DFT results

AlMoBr$_8$ in Cmcm
functional: r²SCAN+U+rVV10
density: 4.13 g/cm³